First-principles data

According to r2SCAN+U, monoclinic Ba2VO(PO4)2 in C2/c (at 300 K) has a median speed (heat carriers along the worst direction) of 1.7 km/s and a median lifetime (heat carriers along the worst direction) of 3.0 ps.
According to r2SCAN+rVV10, orthorhombic Ba2YInS5 in Cmc2_1 (at 600 K) has a median speed (heat carriers along the best direction) of 1.6 km/s and a median lifetime (heat carriers along the best direction) of 4.2 ps.
According to DFT-r2SCAN, CaAl2Se2S2 in Cccm (at 300 K) has a median speed (heat carriers along the best direction) of 2.1 km/s and a median lifetime (heat carriers along the best direction) of 3.8 ps.
According to DFT-r2SCAN, orthorhombic PdTiO4 in Cmmm (at 600 K) has a median speed (heat carriers along the worst direction) of 2.7 km/s and a median lifetime (heat carriers along the worst direction) of 2.0 ps.